DFT results

Within r²SCAN with HSE06 band edges, an Al vacancy in AlScTeO6 (space group P-31c) (remark: further charges may be stable) is found to have a 300 K emission peak width (FWHM) for capture of a CBM electron by the -2 charge state of 0.72 eV.

Within r²SCAN with HSE06 band edges, interstitial Ge in Al4GeO8 (space group C2/m) (remark: further charges may be stable) is found to have a photoluminescence linewidth at 300 K for recombination of a valence-band hole with the defect in charge state 0 of 0.77 eV.

Sb-site Mo in LiSbF6 (space group R-3) was studied in r²SCAN with HSE06 band edges, where its photoluminescence linewidth at 300 K for recombination of a valence-band hole with the defect in charge state 0 equals 0.79 eV.

Te-site Sb in SrGeTeO6 (space group P312) was studied in r²SCAN with HSE06 band edges (remark: further charges may be stable), where its 300 K emission peak width (FWHM) for capture of a CBM electron by the 0 charge state equals 0.71 eV.

Within DFT-HSE06, O-site N in monoclinic ZrO2 (site 4e at 0.43 0.17 0.66) (remark: further charges may be stable) is found to have a 300 K emission peak width (FWHM) for capture of a CBM electron by the 0 charge state of 0.70 eV.

O-site F in BaOHI (space group Pnma) was studied in r²SCAN+rVV10 with HSE06 band edges, where its photoluminescence linewidth at 300 K for recombination of a valence-band hole with the defect in charge state -1 equals 0.57 eV.

Within r²SCAN+rVV10 with HSE06 band edges, a S vacancy in galena (PbS) (remark: further charges may be stable) is found to have a photoluminescence linewidth at 300 K for recombination of a valence-band hole with the defect in charge state 0 of 0.27 eV.

Within r²SCAN with HSE06 band edges, interstitial F in SrMgF4 (space group Cmc21) is found to have a 300 K emission peak width (FWHM) for capture of a CBM electron by the 0 charge state of 1.00 eV.

Cu-site Co in chalcopyrite GaCuS2 (space group I-42d) was studied in r²SCAN with HSE06 band edges, where its 300 K emission peak width (FWHM) for capture of a CBM electron by the +1 charge state equals 0.26 eV.

Within r²SCAN with HSE06 band edges, Sn-site Co in SnMg6O8 (space group Fm-3m) (remark: The perfect crystal gains by a distortion that a defect or a carrier set off in another calculation, so it is probably unstable at 0 K, and these numbers are for the undistorted form; Its formation energy is below zero at every Fermi level, so either the crystal takes up this defect in bulk, or a competing phase that would limit it isn't listed) is found to have a 300 K emission peak width (FWHM) for capture of a CBM electron by the 0 charge state of 0.64 eV.

Within r²SCAN+rVV10 with HSE06 band edges, Zn-site In in defect chalcopyrite Al2ZnTe4 (remark: further charges may be stable) is found to have a photoluminescence linewidth at 300 K for recombination of a valence-band hole with the defect in charge state -1 of 0.42 eV.

Si-site As in Bi2Si3O9 (space group P63/m) was studied in r²SCAN with HSE06 band edges, where its photoluminescence linewidth at 300 K for recombination of a valence-band hole with the defect in charge state -1 equals 0.76 eV.

Within r²SCAN with HSE06 band edges, Te on Sb's site in CdSbS2Cl (space group Pnma) is found to have a photoluminescence linewidth at 300 K for recombination of a valence-band hole with the defect in charge state 0 of 0.49 eV.

O-site F in triclinic Mg2B2O5 (site 2i at 0.27 0.72 0.51) was studied in r²SCAN with HSE06 band edges, where its photoluminescence linewidth at 300 K for recombination of a valence-band hole with the defect in charge state -1 equals 1.13 eV.

Within r²SCAN with HSE06 band edges, a Ta-on-Lu antisite defect in TaLuO4 (space group I41/a) (remark: further charges may be stable) is found to have a photoluminescence linewidth at 300 K for recombination of a valence-band hole with the defect in charge state +1 of 0.64 eV.

Within r²SCAN+rVV10 with HSE06 band edges, a Sn-on-Se antisite defect in alpha-SnSe (space group Pnma) is found to have a photoluminescence linewidth at 300 K for recombination of a valence-band hole with the defect in charge state -1 of 0.21 eV.

Within r²SCAN with HSE06 band edges, W-site Nb in WCa3O6 (space group R-3) (site 3b at 0 0 0.5) is found to have a 300 K emission peak width (FWHM) for capture of a CBM electron by the 0 charge state of 0.72 eV.

Within r²SCAN with HSE06 band edges, an O vacancy in scheelite-type NbDyO4 (remark: further charges may be stable) is found to have a photoluminescence linewidth at 300 K for recombination of a valence-band hole with the defect in charge state +1 of 0.67 eV.

Within r²SCAN with HSE06 band edges, Te vacancy in Cu2Ga2TeS3 (space group C2) (remark: further charges may be stable) is found to have a photoluminescence linewidth at 300 K for recombination of a valence-band hole with the defect in charge state -1 of 0.30 eV.

Within r²SCAN with HSE06 band edges, S-site N in Zn3MgS4 (space group I-42m) (remark: further charges may be stable) is found to have a 300 K emission peak width (FWHM) for capture of a CBM electron by the 0 charge state of 0.42 eV.

Within r²SCAN with HSE06 band edges, an O vacancy in BeCd2O3 (space group Cmc21) (site 4a at 0 0.41 0.16) (remark: further charges may be stable) is found to have a photoluminescence linewidth at 300 K for recombination of a valence-band hole with the defect in charge state +1 of 0.42 eV.

As on Ge's site in K2GeAs2 (space group Ibam) was studied in r²SCAN+rVV10 with HSE06 band edges, where its 300 K emission peak width (FWHM) for capture of a CBM electron by the +1 charge state equals 0.31 eV.

An In vacancy in Ga2InTe3 (space group C2/m) was studied in r²SCAN+rVV10 with HSE06 band edges (remark: further charges may be stable), where its photoluminescence linewidth at 300 K for recombination of a valence-band hole with the defect in charge state -3 equals 0.31 eV.

A P-on-In antisite defect in GaIn3P4 (space group P-43m) was studied in r²SCAN with HSE06 band edges, where its photoluminescence linewidth at 300 K for recombination of a valence-band hole with the defect in charge state +1 equals 0.36 eV.

O-site F in layered perovskite Ti2La2O7 (space group P21) (site 2a at 0.4 0.76 0.06) was studied in DFT-HSE06 (remark: further charges may be stable), where its photoluminescence linewidth at 300 K for recombination of a valence-band hole with the defect in charge state 0 equals 0.71 eV.

An O vacancy in MoAl2O6 (space group P42/mnm) (site 8j at 0.3 0.3 0.33) was studied in r²SCAN with HSE06 band edges (remark: further charges may be stable), where its photoluminescence linewidth at 300 K for recombination of a valence-band hole with the defect in charge state +1 equals 0.68 eV.

Within r²SCAN with HSE06 band edges, an O vacancy in columbite Nb2MgO6 (site 8d at 0.08 0.12 0.59) (remark: further charges may be stable) is found to have a photoluminescence linewidth at 300 K for recombination of a valence-band hole with the defect in charge state +1 of 0.68 eV.

Within r²SCAN with HSE06 band edges, a Ge-on-N antisite defect in Ge2ON2 (space group Cmc21) is found to have a photoluminescence linewidth at 300 K for recombination of a valence-band hole with the defect in charge state -1 of 0.51 eV.

Al on Zn's site in CaZnF4 (space group I41/a) was studied in r²SCAN with HSE06 band edges, where its photoluminescence linewidth at 300 K for recombination of a valence-band hole with the defect in charge state 0 equals 0.90 eV.

Within r²SCAN with HSE06 band edges, the H interstitial in AlGaAg2O4 (space group P-3m1) (remark: further charges may be stable) is found to have a photoluminescence linewidth at 300 K for recombination of a valence-band hole with the defect in charge state -1 of 0.40 eV.

A vanadium-on-Lu antisite defect in zircon-type VLuO4 (space group I41/amd) was studied in r²SCAN with HSE06 band edges, where its 300 K emission peak width (FWHM) for capture of a CBM electron by the +1 charge state equals 0.60 eV.

Hf-site Mn in perovskite HfCaS3 was studied in r²SCAN with HSE06 band edges (remark: further charges may be stable), where its 300 K emission peak width (FWHM) for capture of a CBM electron by the -1 charge state equals 0.41 eV.